Computed values

When tetragonal thallium monosulfide (I4/mcm, no. 140) is calculated with self-consistent phonons (a learned potential corrected by r2SCAN+rVV10, on DFT's structure as the potential relaxed it when warm), the temperature from which it is stable by SCPH in a potential corrected to r2SCAN is 0.0 K, the anharmonicity σ, without zero-point motion, at 600 K by SCPH in a potential corrected to r2SCAN is 0.40, the static frequency of the softest mode that doubles the cell at 600 K by SCPH in a potential corrected to r2SCAN is 13 cm⁻¹, the static frequency of the lowest optical mode at Γ at 600 K by SCPH in a potential corrected to r2SCAN is 20 cm⁻¹, the static frequency of the lowest optical mode at Γ, if it's polar, at 600 K by SCPH in a potential corrected to r2SCAN is 20 cm⁻¹ and the lowest static frequency in the superlattice at 600 K by SCPH in a potential corrected to r2SCAN is 12 cm⁻¹.

When Sn7Au2Ba3 (Cmmm, no. 65) is calculated with r2SCAN, the mean Bader charge (Ba) is 1.23 e, the mean Bader charge (Au) is -1.06 e and the mean Bader charge (Sn) is -0.22 e.

We ran r2SCAN with HSE06 band edges on interstitial O in K4B10O15(OH)4 (C2/c) (in the growth that favours it most) and found that its formation energy with Fermi level at valence band top (charge +1) is 2.65 eV, its formation energy with Fermi level at valence band top (charge 0) is 2.63 eV, its formation energy with Fermi level at valence band top (charge -1) is 5.05 eV and its formation energy with Fermi level at valence band top (charge -2) is 8.50 eV.

When MgCN2 (magnesium cyanamide) (R-3m, no. 166) is calculated with r2SCAN, the volume is 11 Å³ per atom.

We ran r2SCAN with HSE06 band edges on substitutional Cl on the O site (Cl_O) in Li4SeO5 (C2/c, no. 15) (at (0.18, 0.33, 0.66), Wyckoff 8f) and found that its transition level above valence band (+1/0) is 2.94 eV, its transition level below conduction band (+1/0) is 1.87 eV, its transition level above valence band (0/-1) is 3.53 eV and its transition level below conduction band (0/-1) is 1.28 eV.

When PuURbO6 (C2/m, no. 12) is calculated with r2SCAN+U, the net moment is 0.3 μB per atom.

We ran r2SCAN on InZnTi6 (P4/mmm, no. 123) and found that its electrons per atom (filled shells, Ti 3d) is 3.0, its band centre from the Fermi level (filled shells, Ti 3d) is -1.17 eV, its electrons per atom (filled shells, Zn 3d) is 9.9, its band centre from the Fermi level (filled shells, Zn 3d) is -6.98 eV, its electrons per atom (filled shells, In 5s) is 1.2 and its band centre from the Fermi level (filled shells, In 5s) is -6.44 eV.

We ran RPBE on Cd2EuP2 (P-3m1, no. 164) and found that its spin moment of Eu is 6.80 μB.